DFT results

Crystal	Space group	Theory	Result
Co3Mn7O11	P21, no. 4	r2SCAN+U	unit cell volume (Z = 2) 514.9 Å³
Sc2HfN2	R-3m, no. 166	HSE06+D3(BJ)	cell volume V (hexagonal axes, Z = 3) 203.7 Å³; volume per atom 13.58 Å³
Ca3PN	Pm-3m, no. 221	r2SCAN+rVV10	cell volume V 102.8 Å³; number of formula units Z 1; volume per atom 20.57 Å³
Mg4Nb2O9	P-3c1, no. 165	MACE-MPA-0 (machine-learned potential)	volume of the conventional unit cell 338.5 Å³; number of formula units Z 2
SrZn3O4	Pm-3m, no. 221	OFR2	cell volume 94.91 Å³; number of atoms in the cell 8; volume per atom 11.86 Å³
Hf3Sc3Rh4In6	Amm2	PBEsol	conventional cell volume (Z = 2) 613.8 Å³
Au8SeF6	R-3, no. 148	r2SCAN+D3(BJ)-ATM	cell volume V (hexagonal axes, Z = 3) 708.9 Å³
Ga3P2N	Cc, no. 9	PBEsol	cell volume (24 atoms) 400.5 Å³
ZrGe2O6	P-31m, no. 162	SevenNet-l3i5 (machine-learned potential)	cell volume (9 atoms) 97.66 Å³; volume per atom 10.85 Å³
AlNbO4 (aluminium niobate)	P21/c, no. 14	MACE-MPA-0 (machine-learned potential)	unit cell volume (12 atoms) 115.9 Å³
In2AlGaSbAs3	Cm	HSEsol+SOC	conventional cell volume (16 atoms) 421.5 Å³; volume per atom 26.34 Å³
HfZrN2	P-6m2, no. 187	PET-OMat-S (machine-learned potential)	unit cell volume 47.75 Å³; number of formula units Z 1; volume per atom 11.94 Å³